When amorphous Si73La27 oxide is calculated with r2SCAN+rVV10 (remark: a learned potential made the glass), the phonon contribution to the entropy at room temperature is 2.07 k_B per atom and the vibrational zero-point energy is 91.4 meV/atom.

When non-crystalline Si-Zr-Al-O-N (cation ratio Si:Zr:Al = 54:25:21, N/(N+O) = 0.51) is calculated with r2SCAN+rVV10 (remark: a learned potential made the glass), the phonon contribution to the entropy at room temperature is 1.65 k_B per atom and the vibrational zero-point energy is 95.2 meV/atom.

We ran r2SCAN+rVV10 on non-crystalline Ge–Te (31 at.% Ge and 69 at.% Te) (remark: a learned potential made the glass) and found that its phonon contribution to the entropy at room temperature is 5.69 k_B per atom and its vibrational zero-point energy is 20.2 meV/atom.

We ran r2SCAN+rVV10 on amorphous Hf57Al31Si6Ti6 oxide (remark: a learned potential made the glass) and found that its phonon contribution to the entropy at room temperature is 2.12 k_B per atom and its vibrational zero-point energy is 76.9 meV/atom.

We ran r2SCAN+rVV10 on non-crystalline silicon-carbon (74 at.% Si and 26 at.% C, ρ = 2.414 g/cm³) (remark: a learned potential made the glass) and found that its phonon contribution to the entropy at room temperature is 1.88 k_B per atom and its vibrational zero-point energy is 77.0 meV/atom.

When non-crystalline In-Ga-O (cation ratio In:Ga = 65:35) is calculated with r2SCAN+rVV10 (remark: a learned potential made the glass), the phonon contribution to the entropy at room temperature is 2.59 k_B per atom and the vibrational zero-point energy is 63.6 meV/atom.

When non-crystalline ZrBaO<sub>x</sub> (Zr:Ba = 81:19) is calculated with r2SCAN+rVV10 (remark: a learned potential made the glass), the phonon contribution to the entropy at room temperature is 2.51 k_B per atom and the vibrational zero-point energy is 63.8 meV/atom.

We ran r2SCAN+rVV10 on non-crystalline SiSrO<sub>x</sub> (Si:Sr = 76:24) (remark: a learned potential made the glass) and found that its phonon contribution to the entropy at room temperature is 2.02 k_B per atom and its vibrational zero-point energy is 94.1 meV/atom.